Calculated properties

Y3Ni2Au3 [P-62m] by MACE-MPA-0 (machine-learned potential) => unit-cell volume (8 atoms) 162.1 Å³
IrGa3Se3 [Cm] by r2SCAN+rVV10 => unit-cell volume (14 atoms) 284.1 Å³, volume per atom 20.29 Å³
Al2RuFe [Fm-3m] by r2SCAN => unit-cell volume 206.1 Å³, number of formula units Z 4
IrSc2Te6 [P-3m1] by r2SCAN+rVV10 => unit-cell volume (9 atoms) 252.1 Å³, volume per atom 28.01 Å³
γ′-AlNi3 [Pm-3m] by r2SCAN => unit-cell volume 43.84 Å³, number of atoms in the cell 4
B5C2N5 [Pmma] by r2SCAN => unit-cell volume 673.2 Å³, number of atoms in the cell 72
CaRbSbI6 [P312] by HSE06 => unit-cell volume 447.9 Å³, number of atoms in the cell 9, volume per atom 49.77 Å³
CdCl2-type CoCl2 by vdW-DF-cx => unit-cell volume (hexagonal axes, 9 atoms) 178.9 Å³, volume per atom 19.88 Å³
LiBPO4F [Cc] by r2SCAN => unit-cell volume (Z = 4) 344.3 Å³
SnSrS3 [Pnma] by r2SCAN+rVV10 => unit-cell volume 452.4 Å³, number of atoms in the cell 20, volume per atom 22.62 Å³
K5As2O4N9 [P1] by LDA => unit-cell volume 324.0 Å³, number of formula units Z 1, volume per atom 16.20 Å³
Lu4AsTe3 [Cmmm] by PET-OMAD-S (machine-learned potential) => unit-cell volume (Z = 2) 417.5 Å³, volume per atom 26.09 Å³
MoOS [P4/nmm] by LDA => unit-cell volume (6 atoms) 78.95 Å³
K2RbCsI4 [P2/m] by r2SCAN+rVV10 => unit-cell volume (8 atoms) 381.1 Å³, volume per atom 47.64 Å³
Al2CTe [P-4m2] by MACE-MPA-0 (machine-learned potential) (remark: doubtful: it relaxed to a cell whose proportions differ from the given one's by over 8%) => unit-cell volume 74.94 Å³, number of formula units Z 1
AgSr2LiP2 [P-6m2] by SevenNet-0 (machine-learned potential) => unit-cell volume 138.6 Å³, number of formula units Z 1, volume per atom 23.10 Å³
Ni3Se2 [Cmcm] by PBEsol => unit-cell volume 268.2 Å³, number of atoms in the cell 20
Sr2HgO3 [Amm2] by r2SCAN => unit-cell volume (36 atoms) 653.0 Å³
MoSb2 [Pnnm] by PET-OMat-S (machine-learned potential) => unit-cell volume 147.1 Å³, number of atoms in the cell 6
Cs2ScInBr6 [Fm-3m] by r2SCAN => unit-cell volume (40 atoms) 1539 Å³
Nb2B3 [Cmcm] by r2SCAN => unit-cell volume 201.6 Å³, number of formula units Z 4
Ba4SSe3 [Cmmm] by r2SCAN => unit-cell volume 572.3 Å³, number of formula units Z 2
Ta2Nb4As3N3 [Cm] by PBEsol => unit-cell volume 332.5 Å³, number of formula units Z 2
BiCuS2 [I-42d] by vdW-DF => unit-cell volume (16 atoms) 431.6 Å³, volume per atom 26.98 Å³